Simulation summary

With r2SCAN, we obtain for tetragonal strontium sulfate (SrSO4) in I41/a, #88 an energy above hull of 37 meV/atom, a cohesive energy of 5.07 eV/atom and a density of 3.98 g/cm³. In experiments on SrSO4 (phase not stated), the density is 3.96 g/cm³ (orthorhombic).